Computed values

W2Mo2STe7 (P1), Bi substituting for Te (site 6 of 7), 1 in 14
functional: HSE
calculated gap between filled and empty levels: 0.000 eV

h-WO3 (P6/mmm), Hf at the W position (HfW), 11.1% Hf
functional: DSH
calculated gap between filled and empty levels: 0.000 eV

In4Ga3Sb7 (R3), Se at the Sb position (SeSb) (site 2 of 3), 1 in 14
functional: HSE
calculated gap between filled and empty levels: 0.000 eV

BaSiSe3 (C2/m), As at the Se position (AsSe) (3-fold site), 4.17% As
functional: HSE
calculated gap between filled and empty levels: 1.487 eV
net spin moment of the cell: 1 μB
largest spin moment on one atom: 0.373 μB